{"compound": "ZnTi2La", "space_group": "P4/mmm", "system": "on the lattice of LaSc2Zn", "method": "PBEsol", "remark": "doubtful", "density of states within about 0.2 eV of the Fermi level [states/eV per atom]": 1.372}
{"compound": "Cu3Ag4Co", "space_group": "P3m1", "system": "+0.75% biaxial strain in the (10-10) plane", "method": "r2SCAN", "density of states within about 0.2 eV of the Fermi level [states/eV per atom]": 0.380, "spin polarisation near the Fermi level [%]": -27.66, "largest spin moment on one atom [μB]": 2.067, "energy relative to the unstrained cell [meV/atom]": 0.509, "mean in-plane stress, positive in tension [GPa]": 1.062}